Computed values

Al$_{5}$AsSb$_{4}$ (Imm2, no. 44), at 2 GPa by DFT (r2SCAN) → distance from antimony to the furthest atom in its first coordination sphere 2.651 Å, volume change -3.119 %